Calculated properties

Compound  Space group  System  Method  Remark  Result
monolayer InSe stacked on monolayer HfS3  -  -  HSE06 with r²SCAN's spin-orbit shift  -  calculated bandgap of HfS3 1.94 eV; calculated bandgap of InSe 2.39 eV
SnCr8Cu3S16 (0001)  R3m, rhombohedral  outermost layer a half-occupied layer of Cr, subsurface Sn  r²SCAN  -  workfunction 4.41 eV
CsTl2YI6  R3  -  r²SCAN+rVV10  -  calculated E_g^dir 3.25 eV; calculated energy gap including spin-orbit interaction 2.91 eV
Sr5Ru19P12  P-62m  (10-10) surface  RPBE  -  H adsorption energy (RPBE) -0.526 eV
Ag5ZnAl6  C2/m  -  r²SCAN  metallic, and in good metals electrons carry most of the heat  Pugh ratio (K/G) 3.50; speed of longitudinal sound waves 4.58 km/s; transverse wave speed c_T 2.08 km/s; average speed of sound 2.35 km/s; Θ_D 276 K; minimum lattice thermal conductivity κ_min 0.76 W/mK
InZn2Ni8  C2/m, monoclinic  -  r²SCAN  -  calculated band gap 0.00 eV
Co2ZnSbO6  P1, triclinic  -  r²SCAN+U  -  C11 291 GPa; C12 149 GPa; C13 107 GPa; C22 293 GPa; C23 106 GPa; C33 237 GPa
Ga2CaTe4  Cccm, orthorhombic  -  r²SCAN+rVV10  -  electron effective mass m_n* (density of states) 0.23 m_0; effective density of states in the conduction band at 300 K 2.8e+18 per cm³; spacing of the two lowest CBs 1.40 eV; m_h 0.51 m_0; hole DOS effective mass 0.95 m_0; effective DOS N_v (T = 300 K) 2.3e+19 per cm³